C12H13B2N (space group P-1)
functional: r2SCAN+rVV10
energy above hull (E_hull): 246 meV atom⁻¹
cohesive energy: 5.02 eV/atom
mass density: 1.27 g/cm³

Al2Sr3Ge4 (space group C2/m), negative charge carriers (e⁻)
functional: HSE06 + SOC
Seebeck coefficient S at T = 600 K and doping concentration 1e+18 cm⁻³: -10 μV/K
Seebeck coefficient S at T = 600 K and doping concentration 1e+19 cm⁻³: -31 μV/K
Seebeck coefficient S at T = 600 K and doping concentration 1e+20 cm⁻³: -95 μV/K
Seebeck coefficient S at T = 600 K and doping concentration 1e+21 cm⁻³: -75 μV/K

SnNi (space group P6/mmm)
functional: r²SCAN
computed VBM–CBM gap: 0.0 eV

Ti7MoC16O48 (space group P-1)
functional: r²SCAN
bulk modulus B_0: 39 GPa

BeHgSe2 (space group I-42d)
functional: r²SCAN
rms displacement of Hg along c at 298 K: 0.160 angstrom
root-mean-square displacement of mercury perpendicular to the c axis at 298 K: 0.136 angstrom
rms displacement of Be along c at 298 K: 0.107 angstrom
root-mean-square displacement of beryllium perpendicular to the c axis at 298 K: 0.107 angstrom
rms displacement of Se along c at 298 K: 0.103 angstrom
root-mean-square displacement of selenium perpendicular to the c axis at 298 K: 0.096 angstrom

Lu2HgS4 (space group Fd-3m)
functional: r²SCAN
energy above hull (E_hull): 0.0 meV atom⁻¹
cohesive energy: 4.73 eV/atom
mass density: 6.63 g/cm³
ΔE_f with SOC: -1.735 eV/atom

ZnMgO2 (space group I4_1/amd)
functional: r²SCAN
G: 101 GPa
Young's modulus: 255 GPa

Ag3GdBr6 (space group C2)
functional: r2SCAN+rVV10
m*_DOS (electrons): 32 mₑ
N_c at 300 K: 4.6e+21 cm^-3
energy difference from the first conduction band to the next with the same spin: 0.05 eV
energy separation to the opposite-spin conduction band minimum: 0.35 eV
hole effective mass: 1.4 mₑ
effective hole mass for density of states calculations: 3.0 mₑ

GaIrRuY2 (space group Imm2), (110) surface plane, Y termination above RuIr
functional: r²SCAN
work function: 2.6 eV

ThBaRb2S4 (space group P2/m)
functional: TASK
remark: doubtful
direction-averaged hole mass m_h (harmonic mean): 1.197 mₑ

Mo12Hf3PbK10O48 (space group R-3)
functional: r²SCAN
principal EFG component V_zz at the Pb site: -16.0 ×10²¹ V/m²
EFG asymmetry parameter η at the Pb site: 0.00

MoCdSr2O6 (space group P2_1/c), (010) surface plane, against: GaAs
functional: HSE06, as a correction to r2SCAN
surface IP (HSE06): 7.13 eV
surface HSE06 electron affinity: 3.32 eV

Sn8NiSr2 (space group P4/mmm)
functional: r²SCAN
heat of formation: -0.3 eV/atom

Bi4Se5S (space group C2/m)
functional: HSE06 + SOC
intrinsic Seebeck coefficient at 300 K with DOS scattering: -133 μV/K
intrinsic Seebeck coefficient at 600 K with DOS scattering: -97 μV/K
intrinsic Seebeck coefficient at 900 K with DOS scattering: -94 μV/K

PtNi3O6 (space group P2_1/c)
functional: r2SCAN+U
ρλ product along the least favorable axis: 64.0 ×10⁻¹⁶ Ω m²
transport spin polarisation: 100 %

Cd2Cu9Ge (space group P4/mmm)
functional: MACE-MPA-0 (machine-learned potential)
VRH shear modulus G: 38.71 GPa
E_VRH: 104.2 GPa
C11: 142.8 GPa
C12: 98.10 GPa
C13: 99.51 GPa
C33: 137.4 GPa